DFT results

alpha-LiNH$_2$ (space group I$\bar{4}$) by r2SCAN meta-GGA -> highest polar longitudinal frequency 3508 cm-1